According to r2SCAN, Ba3SrF8 (I4/mmm) has an atomic volume of 18.9 Å³/atom. According to r2SCAN, LaO4V (I4_1/a) has a one-dimensional rms displacement of La atoms at 0 K of 0.034 angstrom, a one-dimensional rms displacement of V atoms at 0 K of 0.038 angstrom and a one-dimensional rms displacement of O atoms at 0 K of 0.061 angstrom. According to r2SCAN, O2RbYb (R-3m) (temp. 300 K) has a phonon thermal conductivity in the a direction inside one 100 nm grain of 8.6 W m⁻¹ K⁻¹, an intragranular κ_lat along the b axis (grain size 100 nm) of 8.6 W m⁻¹ K⁻¹ and a c-axis κ_ph within one 100 nm crystallite of 3.7 W m⁻¹ K⁻¹. At the G₀W₀@PBE level, spinel Sn3N4 (Fd-3m) (on the r2SCAN structure) shows a calculated minimum vertical gap between the valence and conduction bands of 1.36 eV. In experiments on it, the band gap is 1.55 eV (γ, spinel). According to r²SCAN+rVV10, Se2Sn3Te (Immm) has a Sn-5s N(E_F) per eV per Sn atom of 0.004, a Sn-5p N(E_F) per eV per Sn atom of 0.022, a Te-5s N(E_F) per eV per Te atom of 0.003, a Te-5p N(E_F) per eV per Te atom of 0.011 and a Se-4p N(E_F) per eV per Se atom of 0.006. According to r²SCAN with HSE06 band edges, V(Ag) in Ag2GeMgO4 (I-4) (2c lattice site at (0, 0.5, 0.25) in reduced coordinates) (remark: further charges may be stable) has a transition level ε(0/-1) measured down from the CBM of 0.95 eV. According to r²SCAN+rVV10 shifted to the HSE06 gap, C6H24Br2N4O2 (P2_1/c) has a RI (long-wavelength limit) of 1.63, an optical permittivity ε_opt of 2.65, a refractive index at 589 nm of 1.65, a birefringence in the long-wavelength limit of 0.044, a birefringence value (Δn) at λ = 589 nm of 0.047 and an Abbe's number of 51. According to r²SCAN with HSE06 band edges, V(S) in La3NOS2 (C2/m) (4i site at (0.37, 0, 0.52)) (remark: further charges may be stable) has an unpaired electron number in the q = +2 state of 0.00, an unpaired electron number in the q = +1 state of 1 and an unpaired electron number in the q = 0 state of 0.00. At the r²SCAN+rVV10 level, Se3Y (Cmcm) shows an imaginary part of the interband dielectric function at 0.5 eV of 32, an imaginary part of the interband dielectric function at 0.75 eV of 26, an imaginary part of the interband dielectric function at 1 eV of 9.0, an imaginary part of the interband dielectric function at 1.25 eV of 4.5, an imaginary part of the interband dielectric function at 1.5 eV of 2.8 and an imaginary part of the interband dielectric function at 2 eV of 1.4. At the r2SCAN level, B2BaO6Pt (R-3) (temp. 600 K) shows a κ_ph ∥ a of 4.2 W m⁻¹ K⁻¹, a κ_ph ∥ b of 4.2 W m⁻¹ K⁻¹ and a lattice thermal conductivity along the c axis of 2.2 W m⁻¹ K⁻¹. At the r²SCAN+rVV10 level, Cl6IPa (P-1) shows a heat of formation of -1.65 eV atom⁻¹. According to r2SCAN, Al3RhSr2 (P6_3/mmc) has a mean net atomic charge of Sr from Bader analysis of 1.23 e, a mean net atomic charge of Rh from Bader analysis of -2.50 e and a mean net atomic charge of Al from Bader analysis of 0.01 e. According to r2SCAN, Ag2TiWO6 (Imma) (no spin) has a heat of formation of -1.90 eV atom⁻¹. At the r²SCAN+U level, O9P3Ti (Cc) shows a splitting between the top valence band and the next same-spin band of 0.00 eV and an energy offset to the valence-band maximum of the other spin channel of 2.86 eV. At the r2SCAN level, AuBa2Pd2 (Immm) shows an unsigned quadrupole coupling constant (QCC) of Pd of 234 MHz and a highest Pd NQR frequency of 67.6 MHz. At the r2SCAN level, CaCu2F8Sr (I-4) (temp. 300 K) shows a median mean free path of heat carriers of 13 nm, a v_median of heat-carrying phonons of 2.4 km/s and a median lifetime of heat-carrying phonons of 4.0 ps.